Simulation summary

crystal & space group & theory & result \\
\hline
Mn$_4$Co$_3$Ru & Pmmm, #47 & DFT (r2SCAN) & manganese 3d occupation number per atom 5.7; normalized first moment of the occupied Mn 3d projected density of states about E$_F$ -2.21 eV; cobalt 3d occupation number per atom 7.9; normalized first moment of the occupied Co 3d projected density of states about E$_F$ -1.77 eV; ruthenium 4d occupation number per atom 7.4; normalized first moment of the occupied Ru 4d projected density of states about E$_F$ -2.90 eV \\
ScInSnF$_6$ & P3m1, #156 & r²SCAN+rVV10 & scandium 3d occupation number per atom 1.0; scandium 3d band centre (filled states only, valence band top at zero) -5.35 eV; indium 5s occupation number per atom 1.8; indium 5s band centre (filled states only, valence band top at zero) -0.91 eV; indium 5p occupation number per atom 0.5; indium 5p band centre (filled states only, valence band top at zero) -3.97 eV \\
Sc$_4$Pd$_3$Au$_2$ & C2/m, #12 & DFT (r2SCAN) & scandium 3d occupation number per atom 1.8; normalized first moment of the occupied Sc 3d projected density of states about E$_F$ -2.39 eV; palladium 4d occupation number per atom 9.3; normalized first moment of the occupied Pd 4d projected density of states about E$_F$ -3.25 eV; gold 5d occupation number per atom 9.6; normalized first moment of the occupied Au 5d projected density of states about E$_F$ -5.40 eV \\
FrAsCl6 & C2/c & r²SCAN+rVV10 & arsenic 4s occupation number per atom 1.4; arsenic 4s band centre (filled states only, valence band top at zero) -12.20 eV; arsenic 4p occupation number per atom 2.4; chlorine 3p occupation number per atom 5.3; chlorine 3p band centre (filled states only, valence band top at zero) -1.55 eV \\
C$_{10}$H$_6$Ag$_2$N$_{10}$O$_6$ & C2/c, #15 & r²SCAN+rVV10 & nitrogen 2p occupation number per atom 2.8; nitrogen 2p band centre (filled states only, valence band top at zero) -5.87 eV; hydrogen 1s occupation number per atom 0.6; hydrogen 1s band centre (filled states only, valence band top at zero) -6.96 eV \\
B2 TiOs & Pm$\bar{3}$m, #221 & DFT (r2SCAN) & titanium 3d occupation number per atom 2.8; normalized first moment of the occupied Ti 3d projected density of states about E$_F$ -2.87 eV; osmium 5d occupation number per atom 7.0; normalized first moment of the occupied Os 5d projected density of states about E$_F$ -3.12 eV \\
Ho$_2$Te$_5$ & Cmcm, #63 & r²SCAN+rVV10 & holmium 5d occupation number per atom 2.0; tellurium 5s occupation number per atom 1.8; normalized first moment of the occupied Te 5s projected density of states about E$_F$ -11.47 eV; tellurium 5p occupation number per atom 4.3; normalized first moment of the occupied Te 5p projected density of states about E$_F$ -3.13 eV \\
Pd2AgBi2 & Immm & DFT (r2SCAN) & bismuth 6p occupation number per atom 3.1; normalized first moment of the occupied Bi 6p projected density of states about E$_F$ -3.30 eV \\
Y$_2$WO$_6$ & P2$_1$2$_1$2$_1$, #19 & DFT (r2SCAN) & yttrium 4d occupation number per atom 1.1; yttrium 4d band centre (filled states only, valence band top at zero) -2.62 eV; tungsten 5d occupation number per atom 3.0; tungsten 5d band centre (filled states only, valence band top at zero) -4.13 eV; oxygen 2p occupation number per atom 4.9; oxygen 2p band centre (filled states only, valence band top at zero) -2.00 eV \\
Ca$_2$LaInN & P4/mmm, #123 & r²SCAN+rVV10 & indium 5p occupation number per atom 2.9; normalized first moment of the occupied In 5p projected density of states about E$_F$ -0.68 eV; nitrogen 2p occupation number per atom 4.5; normalized first moment of the occupied N 2p projected density of states about E$_F$ -2.11 eV \\
TmPdGa$_2$ & Cmcm, #63 & DFT (r2SCAN) & gallium 4p occupation number per atom 2.3; normalized first moment of the occupied Ga 4p projected density of states about E$_F$ -3.02 eV \\
C$_7$H$_7$NO$_5$S & P$\bar{1}$, #2 & r²SCAN+rVV10 & carbon 2p occupation number per atom 2.9; carbon 2p band centre (filled states only, valence band top at zero) -4.31 eV; hydrogen 1s occupation number per atom 0.7; hydrogen 1s band centre (filled states only, valence band top at zero) -5.14 eV; oxygen 2p occupation number per atom 4.6; oxygen 2p band centre (filled states only, valence band top at zero) -3.19 eV \\
Nb$_6$CoAs$_2$ & P$\bar{6}$2m, #189 & DFT (r2SCAN) & niobium 4d occupation number per atom 4.3; normalized first moment of the occupied Nb 4d projected density of states about E$_F$ -2.60 eV; cobalt 3d occupation number per atom 7.8; normalized first moment of the occupied Co 3d projected density of states about E$_F$ -2.65 eV; arsenic 4s occupation number per atom 1.4; normalized first moment of the occupied As 4s projected density of states about E$_F$ -12.62 eV \\
Sr$_3$In$_2$O$_5$F$_2$ & I4/mmm, #139 & DFT (r2SCAN) & fluorine 2p occupation number per atom 5.7; fluorine 2p band centre (filled states only, valence band top at zero) -4.37 eV \\
PdPtCuAl & F$\bar{4}$3m, #216 & DFT (r2SCAN) & palladium 4d occupation number per atom 9.4; normalized first moment of the occupied Pd 4d projected density of states about E$_F$ -3.63 eV; platinum 5d occupation number per atom 9.1; normalized first moment of the occupied Pt 5d projected density of states about E$_F$ -3.91 eV; copper 3d occupation number per atom 9.8; normalized first moment of the occupied Cu 3d projected density of states about E$_F$ -2.67 eV \\
La$_3$Ga$_3$Al$_2$SnO$_{14}$ & P321, #150 & DFT (r2SCAN) & lanthanum 5d occupation number per atom 1.1; lanthanum 5d band centre (filled states only, valence band top at zero) -2.07 eV; lanthanum 4f occupation number per atom 0.2; lanthanum 4f band centre (filled states only, valence band top at zero) -1.32 eV; gallium 4s occupation number per atom 0.5; gallium 4s band centre (filled states only, valence band top at zero) -5.14 eV \\